Calculations on Sc$_2$Mg$_2$Ag (I4/mmm) with DFT (r2SCAN) yield an ε$_2$^inter(0.5 eV) of 44, an ε$_2$^inter(0.75 eV) of 47, an ε$_2$^inter(1 eV) of 36, an ε$_2$^inter(1.25 eV) of 28, an ε$_2$^inter(1.5 eV) of 21 and an ε$_2$^inter(2 eV) of 13.
Calculations on a (10-10)-oriented Sr$_2$NiCu surface (P6$_3$/mmc) (3.6 Å thick layer) with DFT (r2SCAN) yield a specific surface energy of 0.84 J/m^2.
Calculations on In$_2$Al$_5$P$_6$As (R3m) (-0.75% equibiaxial strain in (11-20)) with DFT (PBEsol) yield an effective mass of electrons of 0.35 mₑ.
With DFT (r2SCAN), we obtain for AlSiO3(OH) (P21/c) a square root of the a-axis mean-square displacement of Al at 298 K of 0.055 Å, a r.m.s. amplitude of vibration of aluminum parallel to the b axis at 298 K of 0.060 Å, a u$_{rms}$,∥c(Al, 298 K) of 0.051 Å, a square root of the a-axis mean-square displacement of H at 298 K of 0.126 Å, a r.m.s. amplitude of vibration of hydrogen parallel to the b axis at 298 K of 0.119 Å and a u$_{rms}$,∥c(H, 298 K) of 0.108 Å.